{"compound": "tetragonal HfIn2Ga", "space_group": "I4/mmm", "method": "r2SCAN", "unit cell volume [Å³]": 162.2, "number of formula units Z": 2}
{"compound": "ScGa3N4", "space_group": "P-43m", "method": "CHGNet 0.3.0+D3(BJ) (machine-learned potential)", "unit cell volume [Å³]": 97.42, "number of formula units Z": 1}
{"compound": "ZnNS3", "space_group": "C2/m", "method": "rVV10", "unit cell volume [Å³]": 354.9, "number of formula units Z": 4, "volume per atom [Å³]": 17.75}
{"compound": "HgBeSe2", "space_group": "Pna21", "method": "r2SCAN", "unit cell volume (16 atoms) [Å³]": 358.2}
{"compound": "rhombohedral Ta3V3Si2", "space_group": "R32", "method": "r2SCAN+SOC", "unit cell volume (hexagonal axes, Z = 3) [Å³]": 353.4}
{"compound": "tetragonal LiAsZr2O6", "space_group": "P4/mmm", "method": "MACE-MPA-0 (machine-learned potential)", "unit cell volume (Z = 1) [Å³]": 141.2}
{"compound": "Y4Sc3S8", "space_group": "R-3m", "method": "r2SCAN", "unit cell volume (hexagonal axes, 45 atoms) [Å³]": 932.0, "volume per atom [Å³]": 20.71}
{"compound": "monoclinic AgNi3O2F6", "space_group": "P2/m", "method": "r2SCAN+U", "unit cell volume [Å³]": 137.5, "number of formula units Z": 1}
{"compound": "rhombohedral Nb2Mn3Mo", "space_group": "R-3m", "method": "SevenNet-0 (machine-learned potential)", "unit cell volume (hexagonal axes) [Å³]": 260.3, "number of formula units Z": 3}
{"compound": "trigonal AuCuIn2", "space_group": "P-3m1", "method": "PBEsol", "unit cell volume [Å³]": 79.74, "number of formula units Z": 1, "volume per atom [Å³]": 19.94}
{"compound": "tetragonal SiC3", "space_group": "P-4m2", "method": "PBEsol", "unit cell volume (4 atoms) [Å³]": 31.79}
{"compound": "Na3VF7", "space_group": "P4/mbm", "method": "PBE+U", "unit cell volume [Å³]": 308.4, "number of atoms in the cell": 22}
{"compound": "LiRh2Si2", "space_group": "P4/mbm", "method": "r2SCAN", "unit cell volume [Å³]": 133.7, "number of formula units Z": 2}
{"compound": "SnZnSSe", "space_group": "P4/mmm", "method": "r2SCAN", "unit cell volume [Å³]": 86.59, "number of atoms in the cell": 4}
{"compound": "tetragonal MnFe", "space_group": "P4/mmm", "method": "TM", "remark": "doubtful", "unit cell volume (2 atoms) [Å³]": 20.50}
{"compound": "orthorhombic Sn2Bi", "space_group": "Fmmm", "method": "r2SCAN+rVV10", "unit cell volume (Z = 8) [Å³]": 706.8}